Simulation summary

Within r2SCAN+rVV10, GaTaSeCl4 (space group C2) (-1% uniaxial strain along [100]) is found to have a frequency of the lowest Γ-point optical mode (negative values denote imaginary frequencies) of -26.47 cm^-1.
MgInAlS4 (magnesium indium aluminum sulfide) (space group Imma) was studied in r2SCAN, where its electron effective mass m_e* along the c direction equals 0.26 mₑ, its electron effective mass along a equals 0.32 mₑ and its effective electron mass in the b direction equals 0.46 mₑ.